Calculated properties

[DFT-PBEsol] La₃Hg (P6₃/mmc, #194): unit-cell volume (Z = 2) = 237.5 Å³
[DFT-HSE06] Ta₃Hf₄ (I4/mmm, #139): unit-cell volume (14 atoms) = 290.3 Å³
[DFT-r2SCAN] ordered Mg₀.₅Hg₀.₅Te (I-42d, #122): unit-cell volume = 554.7 Å³, number of atoms in the cell = 16
[DFT-r2SCAN] Co2Mn3O8 (R-3m): unit-cell volume (hexagonal axes) = 398.2 Å³, number of formula units Z = 3, volume per atom = 10.21 Å³
[DFT-r2SCAN] ordered Hf₀.₅Zr₀.₅B₂ (Pmmm, #47): unit-cell volume = 60.50 Å³, number of atoms in the cell = 6
[r2SCAN+rVV10] NaTaTe₂ (P31m, #157): unit-cell volume (12 atoms) = 311.0 Å³, volume per atom = 25.92 Å³
[DFT-r2SCAN] ordered NbSe₀.₅S₀.₅ (Cm, #8): unit-cell volume (32 atoms) = 536.8 Å³
[DFT-r2SCAN] Ca₆AgAuIn₄ (I4/mmm, #139): unit-cell volume = 645.2 Å³, number of formula units Z = 2
[DFT-PBEsol] Sc8Se7S5 (C2): unit-cell volume = 881.1 Å³, number of formula units Z = 2, volume per atom = 22.03 Å³
[rMS-RPBEl] D022 TiAl3 (I4/mmm): unit-cell volume = 128.3 Å³, number of formula units Z = 2
[DFT-PBEsol] InGaS3 (P63/mmc): unit-cell volume = 209.2 Å³, number of atoms in the cell = 10, volume per atom = 20.92 Å³
[r2SCAN+rVV10] Hf₂TiS₆ (C2/m, #12): unit-cell volume = 385.3 Å³, number of atoms in the cell = 18, volume per atom = 21.41 Å³